TiPtSi2 (space group Pmma)
functional: DFT (LDA)
cell volume V: 110.2 Å³
number of formula units Z: 2
volume per atom: 13.78 Å³